Calculated properties

At the r2SCAN+DMFT at 600 K with no U on the anions, paramagnetic, from the conductivity under 0.5 eV level, Zn6Mn5Ge3N14 (space group P3) (double counting: following, bands: r2scan, kelvin: 600, wavelength: 5000) shows a plasma energy of the conductivity under 0.5 eV by DMFT of 1.94 eV.